Calculated properties

C5H11CoNO7S [P21] by r2SCAN+rVV10 and HSE06 => low-frequency dielectric constant 4.2
Sn2InTlBr6 [R3] by r2SCAN+rVV10 => tin 5s occupation number per atom 1.9, DOS-weighted average of E − E_VBM over occupied Sn 5s states -4.93 eV, tin 5p occupation number per atom 1.5, bromine 4p occupation number per atom 5.3, DOS-weighted average of E − E_VBM over occupied Br 4p states -2.06 eV
In2ZnMgLa [I-4m2] by r2SCAN => absorption cross section per particle volume (C_abs/V) for a small sphere immersed in water, 400 to 700 nm 15 μm²/μm³, absorption cross section per particle volume (C_abs/V) for a small sphere immersed in water, 700 to 1350 nm 5.2 μm²/μm³
barium stannate [Pnma] by r2SCAN => bulk modulus 62 GPa; vs experiment: BaSnO3 (Pm-3m): bulk modulus = 145.87 GPa (ceramic, 298 K, 95% dense, derived from measured E and G)
Tl4IrS4 [C2/m] by r2SCAN => electronic density of states near the Fermi level (within about 0.2 eV) 0.467 states/eV per atom
FeKTeO6 [P312] by r2SCAN+U shifted to the HSE06 gap => n_⊥c (λ = 589 nm) 2.54, c-axis refractive index at 589 nm 2.11
In4Zn [I4/mmm] by r2SCAN => Zn–In nearest-neighbor distance 3.00 Å, In–In nearest-neighbor distance 3.24 Å
GaTb4SbS9 [Aea2] by r2SCAN => valence-band separation E_v1 − E_v2 0.00 eV
PbZn2(BO3)2 [Pccn] by r2SCAN => ΔE_hull 4 meV/atom, cohesive energy 5.24 eV per atom, D_calc 5.13 g/cm3, E_form (SOC) -2.010 eV per atom
TiFeBiPbO6 [Imm2] by r2SCAN+U shifted to the HSE06 gap => absorption threshold for vertical transitions at α = 1 μm⁻¹ 3.60 eV, calculated offset of the absorption onset above the band gap 0.81 eV, absorption threshold for vertical transitions at α = 10 μm⁻¹ 4.08 eV, coefficient of direct absorption for 589 nm light 0.00 per μm, η_max of an ideal 0.5 μm thick solar cell (direct transitions only) 0.7 %
Hf6FePt2 [Amm2] by r2SCAN => Re ε_r at 633 nm wavelength -0.61, dielectric loss factor ε″ at 633 nm wavelength 19
cubic GaP(110)/cubic Cu3NbS4(110) interface by r2SCAN+rVV10 with HSE06 band edges => valence band discontinuity ΔE_v (positive if higher in GaP) 0.747 eV, conduction band discontinuity ΔE_c (positive if higher in GaP) 0.382 eV
Cu7Ag [Fm-3m] by vdW-DF-cx => calculated bandgap energy 0.00 eV
BaNi6P2 [P4/mmm] by r2SCAN => ε_2^inter(0.5 eV) 60, ε_2^inter(0.75 eV) 51, ε_2^inter(1 eV) 45, ε_2^inter(1.25 eV) 29, ε_2^inter(1.5 eV) 19, ε_2^inter(2 eV) 15
GaCuCa [C2/m] by r2SCAN => elastic constant C44 29.4 GPa, elastic constant C55 29.2 GPa, elastic constant C66 33.2 GPa, elastic constant C15 -2.5 GPa, elastic constant C25 12.4 GPa, elastic constant C35 -10.2 GPa
C17H16N2 [P-1] by r2SCAN+rVV10 => average volume of carbon atoms by Bader partitioning 10.1 Å³, average volume of hydrogen atoms by Bader partitioning 6.8 Å³, average volume of nitrogen atoms by Bader partitioning 15.8 Å³